compound	system	theory	remark	vertical level above valence band (charge +3 to +2) [eV]	vertical level below conduction band (charge +3 to +2) [eV]	vertical level above valence band (charge +2 to +1) [eV]	vertical level below conduction band (charge +2 to +1) [eV]	vertical level above valence band (charge +1 to +2) [eV]	vertical level below conduction band (charge +1 to +2) [eV]
amorphous Al2O3	interstitial Fe, mean over sites	DFT-HSE06	this method missed its lab check; a learned potential made the glass	2.40	3.07	5.01	0.44	2.23	3.23